Simulation summary

When Zr2Ir2Si (C2/c) is calculated with PBE, the total spin moment is 0.00 μB/formula unit.

We ran r2SCAN on tetragonal ZnGa2GeN4 (#121) and found that its net moment is 0.00 μB/formula unit.

When trigonal TiVNb2S8 (#164) is calculated with rVV10 (remark: another spin order may be lower), the M_tot per f.u. is 1.07 μ_B.

When orthorhombic PbMn2O4 (#40) is calculated with r2SCAN+U, the net moment per formula unit is 0.00 μB.

We ran r2SCAN+rVV10 on orthorhombic LaLuTe3 (#70) and found that its magnetic moment is 0.00 μB per formula unit.

When hexagonal LaNiAs (#194) is calculated with r2SCAN, the net magnetic moment is 0.00 μB/formula unit.

When sapphire (Al2O3) is calculated with r2SCAN, the total magnetic moment is 0.00 μB per formula unit.

When RbHgCrF6 (Imma) is calculated with PBE+U, the net moment is 0.00 μB/formula unit.

When NaB2PO6 (P21) is calculated with r2SCAN, the magnetic moment per formula unit is 0.00 μB.

We ran r2SCAN+rVV10 on monoclinic Bi2IrSe5 (#11) and found that its magnetic moment is 0.00 μB per formula unit.

We ran r2SCAN+rVV10 on tetragonal Be12Mn (#139) and found that its net moment is 1.84 μB/formula unit.

We ran TPSS on tetragonal Pb2TiRuO6 (#123) (remark: another spin order may be lower) and found that its magnetic moment per formula unit is 1.44 μB.

We ran r2SCAN on hexagonal CaMg2Be6Al3N9 (#173) and found that its net magnetic moment is 0.00 μB per formula unit.

When Cu2Zr7O16 (Fddd) is calculated with r2SCAN, the magnetic moment per formula unit is 0.00 μB.

We ran r2SCAN+rVV10 on trigonal In4As2Se3 (#156) and found that its total magnetic moment is 0.00 μB per formula unit.

We ran HSEsol on I-Cu2WSe4 and found that its magnetic moment per formula unit is 0.00 μB.

We ran HSE06 on rhombohedral Y2O3 (#148) and found that its net magnetic moment is 0.00 μB per formula unit.

We ran PBE on cubic LaMnGe3 (#221) and found that its magnetic moment is 2.32 μB/formula unit.

We ran r2SCAN+U on monoclinic GdMnTeO6 (#15) and found that its net magnetic moment is 11.00 μB/formula unit.

When tetragonal BaAu2Ge2 (#129) is calculated with r2SCAN, the magnetic moment per formula unit is 0.00 μB.

We ran LDA on schafarzikite (FeSb2O4) and found that its magnetic moment is 0.64 μB/formula unit.

We ran vdW-DF3-opt2 on monoclinic MoTe2 and found that its total magnetic moment is 0.00 μB per formula unit.

We ran r2SCAN on monoclinic MgTe2 (#14) and found that its total spin moment is 0.00 μB per formula unit.

We ran r2SCAN on orthorhombic Hf6Co5Pt (#65) and found that its magnetic moment is 6.18 μB per formula unit.

When trigonal Bi2MnO6 (#163) is calculated with r2SCAN+U, the net moment is 0.00 μB/formula unit.

When rhombohedral CsTh3Sb4 (#166) is calculated with PBE, the total spin moment is 0.00 μB per formula unit.

When tetragonal Li2CaCr2F8 (#89) is calculated with r2SCAN+U, the total magnetic moment per formula unit is 0.00 μB.

We ran PBE on AgInF4 (I-4m2) and found that its net magnetic moment is 0.00 μB per formula unit.

We ran r2SCAN on cubic SrZn2MoN4 (#198) and found that its magnetic moment is 0.00 μB per formula unit.

When tetragonal CsMnSb2 (#139) is calculated with r2SCAN, the net moment per formula unit is 0.00 μB.

We ran r2SCAN+rVV10 on trigonal Sr2TeBr2 (#164) and found that its magnetic moment per formula unit is 0.00 μB.

When monoclinic CrAlSe3 (#11) is calculated with HSE06 (remark: other calculations of this phase find no net moment), the magnetic moment is 3.0 μB/formula unit.